First-principles data

r²SCAN run on Fe3ScSi2 in P6/mmm, hexagonal finished: formation energy from the elements = -0.47 eV/atom
r2SCAN+rVV10 run on Nd(NH2SO3)3·2H2O in P-1, triclinic finished: formation energy from the elements = -1.26 eV/atom
HSE run on Rh2SnY in I4/mmm, tetragonal finished: formation energy from the elements = -1.02 eV/atom
HSE run on Mg5SeS4 in R-3m finished: formation energy from the elements = -1.54 eV/atom